First-principles data

DFT-HSE06 predicts that the (Zn_i–N_O) defect complex in wurtzite zinc oxide in P6_3mc, #186 (remark: shallow levels aren't counted) has a highest stable charge of 2 e and a lowest stable charge of 1 e. DFT-HSE06 gives interstitial H next to interstitial H in cubic Sc2O3 in Ia-3 (remark: shallow levels aren't counted) a highest stable charge of 2 e and a lowest stable charge of -2 e. DFT-HSE06 predicts that the (V_Cd–F_Te) defect complex in zinc-blende cadmium telluride (remark: shallow levels aren't counted) has a highest stable charge of 1 e and a lowest stable charge of -1 e. DFT-HSE06 predicts that the (N_C–Al_C) defect complex in cubic diamond (carbon) (remark: shallow levels aren't counted) has a highest stable charge of 1 e and a lowest stable charge of -2 e. DFT-HSE06 predicts that P_Ge in quartz-type germanium dioxide (remark: shallow levels aren't counted) has a highest stable charge of 1 e. DFT-HSE06 gives the (Ga_Si–Ga_Si) defect complex in diamond cubic silicon (remark: shallow levels aren't counted) a highest stable charge of 0 e and a lowest stable charge of -2 e. DFT-HSE06 gives the (Sc_Si–As_Si) defect complex in 4H-silicon carbide in P6_3mc, #186 (remark: shallow levels aren't counted) a highest stable charge of 1 e and a lowest stable charge of 0 e. DFT-HSE06 gives the (O_N–O_N) defect complex in wurtzite aluminum nitride (remark: shallow levels aren't counted) a highest stable charge of 2 e and a lowest stable charge of -2 e. DFT-HSE06 predicts that O_P in zinc-blende indium phosphide in F-43m, #216 (remark: shallow levels aren't counted) has a highest stable charge of 1 e and a lowest stable charge of 0 e. DFT-HSE06 predicts that the (V_O–Y_La) defect complex in hexagonal lanthanum oxide in P-3m1, #164 (remark: shallow levels aren't counted) has a highest stable charge of 2 e and a lowest stable charge of -2 e. DFT-HSE06 predicts that the (P_Si–Al_Si) defect complex in zircon-type hafnium silicate (remark: shallow levels aren't counted) has a highest stable charge of 1 e. DFT-HSE06 gives the (S_O–C_O) defect complex in alpha-quartz silica (remark: C_O–S_O(+3) may not be converged; shallow levels aren't counted) a highest stable charge of 3 e.